Calculated properties

- Ga5Cu [P2_1/m, No. 11]: r²SCAN nearest neighbours (Cu–Ga) 2.46 Å, nearest neighbours (Ga–Ga) 2.54 Å
- AgNaRbAs [P2_1/m, No. 11]: r2SCAN+rVV10 nearest neighbours (Ag–As) 2.54 Å, nearest neighbours (Na–As) 3.06 Å, nearest neighbours (Rb–Na) 3.39 Å